When electrons in Ba2SrWO6 (R-3) is calculated with r2SCAN + spin-orbit coupling, the Seebeck coefficient (1e+18 cm⁻³ doping, 600 K) is -685 μV K⁻¹, the Seebeck coefficient (1e+19 cm⁻³ doping, 600 K) is -486 μV K⁻¹, the Seebeck coefficient (1e+20 cm⁻³ doping, 600 K) is -291 μV K⁻¹ and the Seebeck coefficient (1e+21 cm⁻³ doping, 600 K) is -119 μV K⁻¹. When WTa5 (Cmmm, orthorhombic) is calculated with LDA, the N(E) within ~0.2 eV of EF is 1.141 states/eV per atom. When GeTeS (P2_1/c, monoclinic) is calculated with r2SCAN+rVV10, the r2SCAN phonon thermal conductivity in the a direction at 300 K from Boltzmann transport theory is 1.24 W m⁻¹ K⁻¹, the κ_lat,b (300 K, BTE, r2SCAN) is 1.98 W m⁻¹ K⁻¹, the lattice thermal conductivity κL in the c direction at 300 K from the phonon BTE with the r2SCAN functional is 3.12 W m⁻¹ K⁻¹, the r2SCAN BTE mean free path Λ50 at 50% thermal conductivity accumulation at 300 K is 33.3 nm, the Tr(κL)/3 of the isotopically pure material at 300 K (BTE, r2SCAN functional) is 2.17 W m⁻¹ K⁻¹ and the four-phonon scattering fraction for heat-carrying modes at 300 K from the Boltzmann transport equation with r2SCAN is 10.5 %. When UPd2P2 (P-3m1) is calculated with r2SCAN, the abs(m_spin) on U (SOC) is 1.90 μ_B and the net spin moment with SOC is 2.42 μB per formula unit. When the NiF2(100)/LaOS(201) interface is calculated with r2SCAN+rVV10, the work per unit area to separate the interface into two free surfaces is 1.16 J m⁻², the shortest nearest-neighbor distance across the interface is 1.87 Å and the interfacial dipole energy is 1.52 eV. When NaSr2AcO4 (P2/m) is calculated with r2SCAN + spin-orbit coupling, the magnitude of the valence-band spin splitting is 0.00 meV, the spin-splitting parameter α of the valence band is 0.00 eV Å, the energy separation of the spin-split conduction bands is 0.00 meV and the conduction-band spin-splitting coefficient α is 0.00 eV Å. We ran r2SCAN on 6H-perovskite Ru2Ba3NaO9 and found that its absorption cross section per particle volume (C_abs/V) for a small sphere immersed in water, 400 to 700 nm is 8.2 μm²/μm³ and its absorption cross section per particle volume (C_abs/V) for a small sphere immersed in water, 700 to 1350 nm is 2.6 μm²/μm³. When AlSrB3O6F2 (P2_1/c, monoclinic) is calculated with r2SCAN, the Pugh's ratio B/G is 1.79, the vl is 5.97 km s⁻¹, the transverse wave speed cT is 3.38 km s⁻¹, the vm is 3.76 km s⁻¹, the Debye characteristic temperature is 497 K and the minimum lattice thermal conductivity is 1.4 W m⁻¹ K⁻¹. We ran r2SCAN on ScSmSi (I4/mmm, tetragonal) (remark: 4f moments left out) and found that its relative change in magnetic moment per unit volumetric strain, (dM/M)/(dV/V) is 0.12 and its bulk modulus (K) is 74.4 GPa. We ran BEEF-vdW on ZnBeCu4Ge2Se6Te2 (Pm, monoclinic) and found that its ΔEf is -0.29 eV/atom. We ran r2SCAN on Pt12NiFe6 (R-3, rhombohedral) and found that its N(EF) is 0.78 per eV per atom. We ran r2SCAN on RuNi3Ti8 (P4/mmm, tetragonal) and found that its shear modulus G is 71.7 GPa, its elastic modulus is 187 GPa, its transverse contraction ratio is 0.30, its D_calc is 6.24 g/cm^3, its bulk modulus (K) is 156 GPa and its universal elastic anisotropy index is 0.15. We ran MS0 on C9H9ClO3 (P2_1, monoclinic) (at 1 GPa) and found that its computed lowest direct bandgap is 3.401 eV. When V2CAs MAX phase is calculated with r2SCAN, the ωp is 4.1 eV, the rms Fermi velocity √⟨v_F²⟩ is 0.35 ×10⁶ m/s, the density of states at the Fermi level for both spins is 0.62 per eV per atom, the electron–phonon mass-enhancement parameter λ is 0.48, the electron–phonon transport coupling constant λtr is 0.52 and the phonon energy at 50% of the integrated transport EPC strength λtr is 30 meV. We ran HSE06 on CoZnPbF6 (P-31c, trigonal) and found that its computed minimum direct band gap is 5.00 eV and its computed Eg^SOC is 4.66 eV. When AgCaSb (P6_3mc, hexagonal) is calculated with r2SCAN+rVV10, the Pugh's ratio B/G is 1.73, the vl is 4.12 km s⁻¹, the transverse wave speed cT is 2.35 km s⁻¹, the vm is 2.61 km s⁻¹, the Debye characteristic temperature is 268 K and the minimum lattice thermal conductivity is 0.58 W m⁻¹ K⁻¹. When indium interstitial migration in AlAs (singly positive) is calculated with RPA+ on HSE06's orbitals (remark: The program warned of gap_may_close), the 3D migration barrier is 0.66 eV. We ran PBEsol on Mo4WNb3 (P4/mmm, tetragonal) and found that its lowest ω_opt(Γ) (< 0 if imaginary) is 64.76 cm-1. When CsMgCoH6 (P312) is calculated with HSE06, the computed VBM–CBM gap is 4.17 eV. When B2 AgY is calculated with r2SCAN, the Y 4d projected DOS at the Fermi level (states/eV per Y atom) is 0.77 and the Ag 4d projected DOS at the Fermi level (states/eV per Ag atom) is 0.054. We ran r2SCAN+rVV10 on C14H30CuN8O2S2 (P-1) and found that its conduction-band density-of-states effective mass is 5.3 m₀, its conduction-band effective DOS at 300 K is 3.1e+20 cm⁻³, its energy of the next same-spin conduction band above the lowest conduction band is 2.72 eV, its spin splitting between the conduction band edges is 2.77 eV, its hole effective mass is 5.1 m₀ and its hole density-of-states effective mass is 3.8 m₀. We ran r2SCAN on AuLaSr2 (P4mm, tetragonal) and found that its relative change in magnetic moment per unit volumetric strain, (dM/M)/(dV/V) is 0.13 and its bulk modulus (K) is 24.8 GPa. When AuTi4C3 (P6_3/mmc, hexagonal) is calculated with r2SCAN, the interband ε2 averaged over 800–2500 nm is 43. We ran r2SCAN on ZnNiGe (F-43m, cubic) and found that its N(EF) is 0.42 per eV per atom.